Calculated properties

| formula | space group | case | functional | result |
|---|---|---|---|---|
| K2AlF5·H2O | Cmcm | Ba on K's site | r2SCAN with HSE06 band edges | (+1/−1) level relative to the valence band maximum 6.85 eV; (+1/−1) level's depth below the conduction band minimum 1.50 eV |
| tetragonal Ba<sub>2</sub>OTe | P4/nmm | - | r2SCAN+rVV10 with HSE06 band edges | p-type limit of E<sub>F</sub> − E<sub>V</sub> 0.22 eV; n-type doping limit below the CBM -1.08 eV |